First-principles data

DFT-r2SCAN predicts that TaSiS in P4/nmm has a conventional cell volume of 93.36 Å³ and a number of atoms in the cell of 6.
GFN1-xTB (tight binding) gives wurtzite AlAs a unit cell volume (4 atoms) of 86.76 Å³ and a volume per atom of 21.69 Å³.
MS2 predicts that ordered Si0.5Sn0.5 in P-3m1 has a unit cell volume (4 atoms) of 105.3 Å³.
DFT-r2SCAN gives pseudowollastonite-type SrGeO3 in C2/c a unit cell volume of 958.8 Å³ and a number of atoms in the cell of 60.
r2SCAN+U predicts that SrCrO2 in Cmcm has a volume of the unit cell of 236.6 Å³, a number of formula units Z of 4 and a volume per atom of 14.79 Å³.
DFT-r2SCAN gives Ni3P in P-3c1 a unit cell volume of 254.9 Å³, a number of atoms in the cell of 24 and a volume per atom of 10.62 Å³.
DFT-PBEsol gives Sn3Bi6SbAs2 in C2/m a cell volume of 701.6 Å³ and a number of formula units Z of 2.
r2SCAN+rVV10 gives ordered SnTe0.5Se0.5 in P21/c a unit cell volume (16 atoms) of 478.7 Å³.